Simulation summary

formula, symmetry, functional, result
C5H10N3O4P, P-1, r²SCAN+rVV10, electron mass (at 8° from a) 2.3 m_e; electron mass (at 15° from the normal to the ac plane) 7.8 m_e
FrPbCl3, P4/mbm, r²SCAN+rVV10, electron mass (in the ab plane) 1.0 m_e; electron mass (along c) 0.13 m_e
Hg2P3Cl, C2/c, r2SCAN, electron mass (at 15° from [101]) 0.31 m_e; electron mass (at 16° from [10−1]) 0.41 m_e; electron mass (along b) 0.45 m_e
RbCaNbS4, P21/m, r²SCAN+rVV10, electron mass (along b) 0.73 m_e; electron mass (at 9° from [10−1]) 2.1 m_e; electron mass (at 8° from [101]) 4.0 m_e